First-principles data

Formula  Symmetry  Theory  Single-layer strain on separation from the parent crystal [%]  Centre-to-centre layer separation in the crystal [angstrom]  Minimum interlayer atom–atom distance [angstrom]
BrLuS  Pmmn, orthorhombic  r2SCAN+rVV10  -0.3  7.99  3.84
GeNi5Se2  I4/mmm, tetragonal  r2SCAN+rVV10  0.0  8.96  3.60
Mg2Ga2Se5  P-3m1  r2SCAN+rVV10  0.0  16.00  3.96
HgSeSn  R3m, rhombohedral  r2SCAN+rVV10  0.2  8.61  3.69